Computed values

With r2SCAN, we obtain for NbCoIrZn intermetallic [F-43m, #216] (remark: metallic, and in good metals electrons carry most of the heat) a K/G of 2.86, a P-wave velocity V_P of 5.16 km/s, a transverse elastic wave velocity v_t of 2.52 km/s, a mean sound speed of 2.83 km/s, a Debye temperature T_D of 348 K and a minimum phonon thermal conductivity of 0.97 W/mK.